Calculated properties

zinc-blende magnesium selenide by DFT (PBEsol) -> cell volume per atom 26.1 Å3/atom